According to r2SCAN, Ca₃Ga₂Ge₃O₁₂ garnet has a Ca-site Vzz of -2.35 ×10²¹ V/m², an EFG asymmetry (Ca) of 0.11, a magnitude of the Ca quadrupole coupling constant of 2.32 MHz, a frequency of the uppermost Ca NQR line of 0.497 MHz, a Ga-site Vzz of 1.43 ×10²¹ V/m² and an EFG asymmetry (Ga) of 0.00. At the r2SCAN level, CuMg₄Zn₂ (space group R3̄m) shows an ε1 at 633 nm of -18 and an optical dielectric constant (imaginary part, 633 nm) of 30. At the r²SCAN+U level, BaO₆Te₂ (space group Cmcm) shows an average volume per atom of 14.7 A^3/atom. According to r²SCAN+U, B₈BaCu₈O₂₄Sr₃ (space group P222) has a hull distance of 24 meV/atom and a mass density of 4.13 g/cm³. At the r2SCAN level, the (110) surface of InOSc₃ (space group Pm3̄m) (terminated by half a plane of Sc, with ScInO beneath) shows a shift of the outer Sc atoms toward the vacuum, relative to the slab midplane of -0.08 angstrom. According to HISS, NiPd₂Sn₄ (space group R3̄m) (+4.5% uniaxial strain along [1-100], other dimensions held) has a calculated electronic band gap of 0.00 eV. According to r²SCAN+rVV10, tetragonal InGaAs₂ (001) [zincblende (100)] on a cubic CdSe (100) substrate, coincidence cell 4 has a minimum distance across the interface of 2.59 angstrom. At the r²SCAN+rVV10 level, As₂BaSc₂ (space group I4/mmm) shows a Ba-site Vzz of -4.18 ×10²¹ V/m², an EFG asymmetry (Ba) of 0.00, a magnitude of the Ba quadrupole coupling constant of 23.9 MHz, a frequency of the uppermost Ba NQR line of 11.9 MHz, a Sc-site Vzz of 1.88 ×10²¹ V/m² and an EFG asymmetry (Sc) of 0.00. According to r²SCAN+rVV10, D03 LaMg₃ (100) on a rhombohedral Bi₂Te₃ (0001) substrate has a minimum interfacial distance of 2.76 angstrom. At the r2SCAN level, GaMgZr₂ (space group P4/mmm) shows a formation enthalpy of -0.28 eV atom⁻¹. According to r2SCAN, Al₈Ga₂Pd (space group C2/m) has an unscreened Drude plasma energy of 8.19 eV, a smallest eigenvalue of the unscreened plasma frequency tensor of 7.57 eV, a lowest bulk plasmon energy of 15.41 eV, a −ε1/ε2 at 633 nm of 1.2, an opaque-surface solar absorptance α_sol of 15 % and a daylight transmittance of a 10 nm film of 10 %. At the r²SCAN+rVV10 level, CdFrLiS₂ (space group I4̄m2) shows an electron effective mass in the ab plane of 0.23 m₀ and a conduction-band effective mass along c of 0.27 m₀. According to HSE06, InSc₂Te (space group R3̄m) has a compression modulus of 65 GPa. According to r2SCAN, PdAu4Al (space group Amm2) has a shear elastic modulus of 22.0 GPa, a Young's modulus of 63.0 GPa, a Poisson's coefficient ν of 0.43, a mass density of 15.5 g/cm³, an incompressibility K of 156 GPa and a universal anisotropy index A^U of 2.2. According to r²SCAN+rVV10, C₁₂H₁₈Au₂CuN₆ (space group P2₁) has an effective mass of holes in the b direction of 36 m₀. At the vdW-DF level, the (100) surface of ScZrTe (space group P4/nmm) (12.2 Å film) (remark: doubtful: it includes the strain energy of another functional's geometry) shows a surface formation energy of 0.96 J m⁻². At the r2SCAN level, Ru₃Ta₄W (space group I4/mmm) shows a density of states within about 0.2 eV of the Fermi energy of 0.755 states/eV per atom. According to a fit to the RPA's screening (on r²SCAN's bands), YIn3Se6 (space group R3) has an inverse screening length of 1.20 Å⁻¹. At the r²SCAN+rVV10 level, beta-BrHfN (at 300 K) shows a median group speed of heat-carrying modes in the direction of best heat conduction of 2.1 km s⁻¹ and a median relaxation time τ of the heat carriers in the direction of maximum thermal conductivity of 15 ps. According to r2SCAN, a Liᵢ center in glassy O-Te (33.3 at.% Te, balance O) (mean over sites) (remark: the same calculation in HSE06 failed its lab check; a learned potential made the glass) has an E(+/0) - E_VBM of 2.34 eV. According to r2SCAN, GeRhS (space group P2₁) (remark: signs depend on the cell's orientation) has a piezoelectric stress constant (e14) of -0.01 C m⁻², a piezoelectric stress constant (e16) of -0.08 C m⁻², a piezoelectric stress constant (e21) of -0.06 C m⁻², a piezoelectric stress constant (e22) of -0.20 C m⁻², a piezoelectric stress constant (e23) of -0.01 C m⁻² and a piezoelectric stress constant (e25) of 0.15 C m⁻². According to r²SCAN+U, O₅TaW (space group C2/c) (remark: without LO-TO splitting) has a maximum zone-center phonon frequency (no LO-TO splitting) of 956 1/cm. According to r²SCAN with HSE06 band edges, a Dy_Zn center in AsPSiZn (space group Cc) (in the growth that favours it most) has a formation energy (EF = Eg/2) of 2.60 eV. At the SevenNet-l3i5 (machine-learned potential) level, InK₅O₄ (space group P2/m) (remark: doubtful: it relaxed to a cell whose proportions differ from the given one's by over 8%) shows a lowest ω_opt(Γ) (< 0 if imaginary) of -78.31 1/cm. According to PBEsol, ordered Ba₁.₅Sr₀.₅Ge (space group P2₁/m) has a mass density of 4.98 g/cm³, a ΔE vs. competing phases of -1 meV/atom and a total DOS at the Fermi energy of 0.02 per eV per atom. According to r2SCAN, the 155Gd Mössbauer parameters of Cl₃Gd₅O₁₀Se₂ (space group C2/m) has a ⟨δ⟩ relative to the SmPd₃ source of 0.55 mm/s. According to r2SCAN, the (201̄) surface of brezinaite (Cr₃S₄) (space group C2/m) has a workfunction of 4.73 eV. At the r²SCAN+rVV10 with HSE06 band edges level, a Vac_S center in Ag₃NbS₄ (space group P4̄3m) (in the growth that favours it most) (remark: further charges may be stable) shows a formation energy (EF = Eg/2) of 2.20 eV. At the r2SCAN level, a neutral Vac_Si center (site 1 of 3) in C₆Si₅Ti (space group R3) (48-atom cell) shows a total spin moment ms of the cell of 2 μ_B and a maximum spin magnetic moment on a single atom of 0.466 μ_B. At the r²SCAN with HSE06 band edges level, a Liᵢ center in O₃SeSr (space group P2₁/m) (in the growth that favours it most) (remark: further charges may be stable) shows a formation energy (EF = Eg/2) of 0.71 eV. According to r2SCAN, CaO₂ (space group Cmcm) (remark: without LO-TO splitting) has a maximum zone-center phonon frequency (no LO-TO splitting) of 886 1/cm. According to r2SCAN, AuCuIn₂ (space group Amm2) has a number of 5p electrons per indium atom in filled states of 2.1 and a normalized first moment of the occupied In 5p projected density of states about EF of -3.69 eV.